Calculated properties

## Na<sub>3</sub>Si<sub>3</sub>N<sub>5</sub> [P-1, no. 2]
HSE06 hybrid DFT results
volume of the conventional unit cell: 260.9 Å³
number of atoms in the cell: 22

## CaAc2HfO6 [P21/c]
r2SCAN meta-GGA results
volume of the conventional unit cell: 303.4 Å³
number of formula units Z: 2